First-principles data

WMoN2 (tungsten molybdenum nitride) [No. 187] by GGA-PBEsol => formation energy per atom -0.41 eV atom⁻¹
L12 Co3Ti [No. 221] by GGA-PBEsol => formation energy per atom -0.29 eV atom⁻¹